Q: What does r²SCAN give for Zn2Ni2Ge [P-3m1, no. 164]?
A: The net moment per formula unit is 0.00 μB.

Task: estimate the r²SCAN+U result for PdCu2K3F9 [P4/mmm, no. 123].
Answer: net moment per formula unit 0.00 μB

Q: What does r²SCAN give for CuMg11Sr [C2/m, no. 12]?
A: The net moment per formula unit is 0.00 μB.

Q: What does r²SCAN+rVV10 give for Mg3TeSe2 [Cmc21]?
A: The net moment per formula unit is 0.00 μB.

Q: What does r²SCAN give for CuFe6Ga2Ge2Te6 [P-3m1] (remark: the magnetic order is undecided)?
A: The net moment per formula unit is 14.75 μB.

Task: estimate the r²SCAN result for Al2La3Si2 [Immm, no. 71].
Answer: net moment per formula unit 0.00 μB

Q: What does rVV10 give for Hf4VSSe9 [P3m1] (remark: another spin order may be lower)?
A: The net moment per formula unit is 1.09 μB.

Q: What does r²SCAN give for Sn3Ti2Zr3C [P63/mcm, no. 193]?
A: The net moment per formula unit is 0.00 μB.

Q: What does r²SCAN+rVV10 give for Sn4Rb3Cs5Cl16 [Pmc21, no. 26]?
A: The net moment per formula unit is 0.00 μB.

Q: What does r²SCAN give for BaIr2P2 [I4/mmm]?
A: The net moment per formula unit is 0.00 μB.

Q: What does PBE give for NiCoFe [P2/m, no. 10] (remark: another spin order may be lower)?
A: The net moment per formula unit is 5.01 μB.

Q: What does optB86b-vdW give for Se12BrF71 [P1, no. 1]?
A: The net moment per formula unit is 0.00 μB.

Q: What does r²SCAN give for NbTiC2 [R-3m, no. 166]?
A: The net moment per formula unit is 0.00 μB.

Task: estimate the r²SCAN result for rock-salt plutonium arsenide (remark: other calculations of this phase find no net moment).
Answer: net moment per formula unit 5.0 μB

Task: estimate the r²SCAN result for RhNiLaAsP [P4/nmm, no. 129].
Answer: net moment per formula unit 0.00 μB

Task: estimate the r²SCAN result for Cu3Te2 [P4mm, no. 99].
Answer: net moment per formula unit 0.00 μB

Q: What does r²SCAN give for Al3AuRu2 [Cmmm, no. 65]?
A: The net moment per formula unit is 0.00 μB.

Q: What does r²SCAN+rVV10 give for Bi4SrTe4 [P-3m1, no. 164]?
A: The net moment per formula unit is 0.00 μB.

Task: estimate the r²SCAN result for Au3Ni8Co16 [P-3m1, no. 164] (remark: the magnetic order is undecided).
Answer: net moment per formula unit 35.33 μB

Q: What does r²SCAN+rVV10 give for palladium thiophosphate (Pd3P2S8) [P-3m1, no. 164]?
A: The net moment per formula unit is 0.00 μB.

Q: What does r²SCAN give for LuRuAl [Pnma]?
A: The net moment per formula unit is 0.00 μB.

Task: estimate the r²SCAN+U result for MnInO3 [P63/mmc].
Answer: net moment per formula unit 0.00 μB

Q: What does r²SCAN+rVV10 give for MgMn4Se5 [P63/mmc]?
A: The net moment per formula unit is 0.00 μB.

Q: What does PBEsol give for Fe2Ni2Tl2TeS3 [C2] (remark: not the ground state)?
A: The net moment per formula unit is 4.10 μB.

Q: What does PW91 give for Pd2EuSi2 [I4/mmm, no. 139] (remark: other calculations of this phase find no net moment)?
A: The net moment per formula unit is 6.82 μB.

Q: What does r²SCAN-L give for NdOI [P4/nmm, no. 129] (remark: other calculations of this phase find no net moment)?
A: The net moment per formula unit is 3.0 μB.

Q: What does r²SCAN give for IrLa2O5 [I4/m, no. 87]?
A: The net moment per formula unit is 0.00 μB.

Task: estimate the r²SCAN result for Ta4ZrB10 [P-6m2, no. 187].
Answer: net moment per formula unit 0.00 μB

Q: What does rSCAN give for MnGeTe2 [Pmmm]?
A: The net moment per formula unit is 0.00 μB.

Q: What does r²SCAN+rVV10 give for cubic zirconium oxysulfide?
A: The net moment per formula unit is 0.00 μB.

Task: estimate the HLE17 result for CoCrP [Pnma, no. 62].
Answer: net moment per formula unit 3.64 μB

Q: What does r²SCANh give for KHI2 [Pmmn, no. 59]?
A: The net moment per formula unit is 0.00 μB.